Computed values

* MgSiB4 in Cmmm: optB88-vdW (remark: doubtful: it includes the strain energy of another functional's geometry) energy relative to the P6/mmm ordering -13.67 meV per atom